When rutile molybdenum dioxide (P4₂/mnm, no. 136) is calculated with TPSS, the total magnetic moment is 2.00 μB per formula unit. We ran r2SCAN on Ca₃Ni₂Se₂ (R-3m, no. 166) and found that its total magnetic moment is 0.00 μB per formula unit. When N₅TaY₄ (C2/m, no. 12) is calculated with r2SCAN, the total magnetic moment is 0.00 μB per formula unit. We ran r2SCAN+rVV10 on TaWSe4 (Pm) and found that its total magnetic moment is 0.00 μB per formula unit. When cobalt tetrafluoride (Fdd2, no. 43) is calculated with r2SCAN+U, the total magnetic moment is 0.00 μB per formula unit. When K2Sc6Te9 (P63/mcm) is calculated with r2SCAN+rVV10, the total magnetic moment is 0.00 μB per formula unit. When copper chromium diselenide (R3m, no. 160) is calculated with r2SCAN (remark: other calculations of this phase find no net moment), the total magnetic moment is 3.00 μB per formula unit. We ran PBE on BaFMnSb (P4/nmm, no. 129) and found that its total magnetic moment is 0.00 μB per formula unit. We ran HSE06 on Ge₂N₆Sr₅ (C2/c, no. 15) and found that its total magnetic moment is 0.00 μB per formula unit. We ran HSEsol on Mg24Zn8Te31S (R3m) and found that its total magnetic moment is 0.00 μB per formula unit. We ran r2SCAN+rVV10 on Br₂Te₂U (C2/m, no. 12) and found that its total magnetic moment is 0.00 μB per formula unit. We ran r2SCAN+rVV10 on Bi₂HfRb₄S (Pm, no. 6) and found that its total magnetic moment is 0.00 μB per formula unit. We ran r2SCAN+rVV10 on Cl₁₃Cs₃Hf₂Li₂ (C2, no. 5) and found that its total magnetic moment is 0.00 μB per formula unit. We ran r2SCAN on HfNbP (Pnma, no. 62) and found that its total magnetic moment is 0.00 μB per formula unit. We ran PBE+U on As₆Gd₃Pd₂₀ (Fm-3m, no. 225) (remark: another spin order may be lower) and found that its total magnetic moment is 21.61 μB per formula unit. We ran r2SCAN+rVV10 on post-aragonite strontium carbonate and found that its total magnetic moment is 0.00 μB per formula unit.